Compound  Symmetry  Functional  Result
La6O5N  C2/m  r2SCAN  plasma frequency 5.74 eV; Fermi velocity vF (rms) 7.33 ×10⁵ m/s; ρλ 11.3 ×10⁻¹⁶ Ω m²; min. plasma freq. 5.52 eV; largest principal plasma frequency 5.88 eV; resistivity × MFP along the best axis 10.9 ×10⁻¹⁶ Ω m²
BaAg2ScSe4  I222  r²SCAN+rVV10  plasma frequency 2.14 eV; Fermi velocity vF (rms) 4.19 ×10⁵ m/s; ρλ 47.0 ×10⁻¹⁶ Ω m²; min. plasma freq. 1.95 eV; largest principal plasma frequency 2.47 eV; resistivity × MFP along the best axis 34.9 ×10⁻¹⁶ Ω m²
Hf2NiAl8  P4/mmm  r2SCAN  plasma frequency 4.68 eV; Fermi velocity vF (rms) 6.02 ×10⁵ m/s; ρλ 14.9 ×10⁻¹⁶ Ω m²; min. plasma freq. 3.30 eV; largest principal plasma frequency 5.23 eV; resistivity × MFP along the best axis 12.7 ×10⁻¹⁶ Ω m²
Ta2Rh3Ir3  Pmmm  r2SCAN  plasma frequency 5.28 eV; Fermi velocity vF (rms) 6.68 ×10⁵ m/s; ρλ 12.5 ×10⁻¹⁶ Ω m²; min. plasma freq. 4.82 eV; largest principal plasma frequency 5.56 eV; resistivity × MFP along the best axis 11.4 ×10⁻¹⁶ Ω m²
CuAu  Imma  r2SCAN  plasma frequency 7.34 eV; Fermi velocity vF (rms) 10.6 ×10⁵ m/s; ρλ 10.3 ×10⁻¹⁶ Ω m²; min. plasma freq. 7.26 eV; largest principal plasma frequency 7.45 eV; resistivity × MFP along the best axis 10.1 ×10⁻¹⁶ Ω m²
Ba8PdPtAg2  P2/m  r2SCAN  plasma frequency 1.95 eV; Fermi velocity vF (rms) 3.37 ×10⁵ m/s; ρλ 45.6 ×10⁻¹⁶ Ω m²; min. plasma freq. 1.72 eV; largest principal plasma frequency 2.16 eV; resistivity × MFP along the best axis 37.4 ×10⁻¹⁶ Ω m²
ScRhSi2  Pnma  r2SCAN  plasma frequency 2.47 eV; Fermi velocity vF (rms) 4.62 ×10⁵ m/s; ρλ 39.8 ×10⁻¹⁶ Ω m²; min. plasma freq. 1.27 eV; largest principal plasma frequency 3.40 eV; resistivity × MFP along the best axis 23.9 ×10⁻¹⁶ Ω m²
Ru5Pt  P-62m  r2SCAN  plasma frequency 5.10 eV; Fermi velocity vF (rms) 4.42 ×10⁵ m/s; ρλ 9.11 ×10⁻¹⁶ Ω m²; min. plasma freq. 4.26 eV; largest principal plasma frequency 6.46 eV; resistivity × MFP along the best axis 5.86 ×10⁻¹⁶ Ω m²
Sr5AuZn4  P4/mmm  r2SCAN  plasma frequency 4.57 eV; Fermi velocity vF (rms) 5.85 ×10⁵ m/s; ρλ 15.6 ×10⁻¹⁶ Ω m²; min. plasma freq. 4.37 eV; largest principal plasma frequency 4.67 eV; resistivity × MFP along the best axis 14.1 ×10⁻¹⁶ Ω m²
Sr2MgRh4Ge3  P-4m2  r2SCAN  plasma frequency 3.77 eV; Fermi velocity vF (rms) 5.20 ×10⁵ m/s; ρλ 18.4 ×10⁻¹⁶ Ω m²; min. plasma freq. 3.55 eV; largest principal plasma frequency 3.88 eV; resistivity × MFP along the best axis 16.8 ×10⁻¹⁶ Ω m²
TiCuIn  Cmcm  r2SCAN  plasma frequency 2.59 eV; Fermi velocity vF (rms) 3.00 ×10⁵ m/s; ρλ 24.0 ×10⁻¹⁶ Ω m²; min. plasma freq. 1.97 eV; largest principal plasma frequency 3.30 eV; resistivity × MFP along the best axis 15.7 ×10⁻¹⁶ Ω m²
Fe3Ni  Fm-3m  r2SCAN  plasma frequency 6.72 eV; Fermi velocity vF (rms) 5.27 ×10⁵ m/s; ρλ 8.56 ×10⁻¹⁶ Ω m²; current spin polarisation P 80 %
LaAuZn2  Amm2  r2SCAN  plasma frequency 3.60 eV; Fermi velocity vF (rms) 4.43 ×10⁵ m/s; ρλ 18.2 ×10⁻¹⁶ Ω m²; min. plasma freq. 3.28 eV; largest principal plasma frequency 3.79 eV; resistivity × MFP along the best axis 16.7 ×10⁻¹⁶ Ω m²
Zr3TiRh2  P4/mmm  r2SCAN  plasma frequency 3.34 eV; Fermi velocity vF (rms) 3.27 ×10⁵ m/s; ρλ 16.1 ×10⁻¹⁶ Ω m²; min. plasma freq. 2.37 eV; largest principal plasma frequency 3.73 eV; resistivity × MFP along the best axis 13.0 ×10⁻¹⁶ Ω m²
Sc4AuCSb  Cmcm  r2SCAN  plasma frequency 1.54 eV; Fermi velocity vF (rms) 1.99 ×10⁵ m/s; ρλ 46.0 ×10⁻¹⁶ Ω m²; min. plasma freq. 1.50 eV; largest principal plasma frequency 1.62 eV; resistivity × MFP along the best axis 44.1 ×10⁻¹⁶ Ω m²
Y6RuS4  Cmcm  r2SCAN  plasma frequency 2.17 eV; Fermi velocity vF (rms) 3.11 ×10⁵ m/s; ρλ 35.8 ×10⁻¹⁶ Ω m²; min. plasma freq. 1.64 eV; largest principal plasma frequency 2.62 eV; resistivity × MFP along the best axis 26.0 ×10⁻¹⁶ Ω m²